{"formula": "Sr3MnAsF5", "sg": "#160", "xc": "r2SCAN meta-GGA", "cell volume V (hexagonal axes, Z = 3) [Å³]": 546.6}
{"formula": "ZrTa2Si6", "sg": "#21", "xc": "SevenNet-l3i5 (machine-learned potential)", "cell volume V [Å³]": 274.9, "number of formula units Z": 2}
{"formula": "Hf12Al4C7", "sg": "P-3m1", "xc": "r2SCAN meta-GGA", "cell volume V [Å³]": 1059, "number of formula units Z": 3}
{"formula": "wurtzite GaP", "sg": "P63mc", "xc": "GFN1-xTB (tight binding)", "cell volume V (4 atoms) [Å³]": 90.13}
{"formula": "NaBBr4", "sg": "#63", "xc": "r2SCAN+rVV10", "cell volume V (24 atoms) [Å³]": 669.1, "volume per atom [Å³]": 27.88}
{"formula": "Ta4WCN4", "sg": "P3m1", "xc": "PET-OMat-S (machine-learned potential)", "cell volume V [Å³]": 109.5, "number of atoms in the cell": 10}
{"formula": "Eu2Ta2O7Cl2", "sg": "#12", "xc": "r2SCAN meta-GGA", "cell volume V [Å³]": 376.2, "number of atoms in the cell": 26}
{"formula": "HfSnO4", "sg": "#141", "xc": "r2SCAN meta-GGA", "cell volume V [Å³]": 311.6, "number of formula units Z": 4, "volume per atom [Å³]": 12.99}
{"formula": "Y2Al", "sg": "#63", "xc": "r2SCAN meta-GGA", "cell volume V [Å³]": 319.4, "number of atoms in the cell": 12, "volume per atom [Å³]": 26.62}
{"formula": "K2HfI6", "sg": "#148", "xc": "rVV10", "cell volume V (hexagonal axes, Z = 3) [Å³]": 1102, "volume per atom [Å³]": 40.80}
{"formula": "SnGeSi2P4", "sg": "#82", "xc": "DFT (PBEsol)", "cell volume V [Å³]": 310.9, "number of formula units Z": 2}
{"formula": "rock salt palladium hydride", "xc": "r2SCAN+rVV10", "cell volume V (Z = 4) [Å³]": 68.16}